[r2SCAN meta-GGA] LaNiGe in P4/nmm: unit cell volume = 125.7 Å³, number of formula units Z = 2
[r2SCAN meta-GGA] B12 Ca3 Si4 in Cmmm, no. 65: cell volume (Z = 2) = 483.7 Å³, volume per atom = 12.73 Å³
[GGA-PBEsol] dinickel germanide in P63/mmc, no. 194: unit cell volume = 68.72 Å³, number of formula units Z = 2, volume per atom = 11.45 Å³
[rev-vdW-DF2] Br1 I1 Ni1 in R3m, no. 160: conventional cell volume (hexagonal axes) = 229.0 Å³, number of formula units Z = 3
[vdW-DF3-opt2] lead selenite in P21/m, no. 11: cell volume = 158.6 Å³, number of atoms in the cell = 10, volume per atom = 15.86 Å³
[GGA-PBEsol] Nb1 Pd6 Sb1 in P4/mmm, no. 123: cell volume (8 atoms) = 123.6 Å³, volume per atom = 15.45 Å³
[vdW-DF-cx] UB2 in P6/mmm: unit cell volume = 32.73 Å³, number of atoms in the cell = 3, volume per atom = 10.91 Å³
[r2SCAN+rVV10] In1 Sc3 Se6 in C2/c, no. 15: volume of the conventional unit cell (120 atoms) = 2906 Å³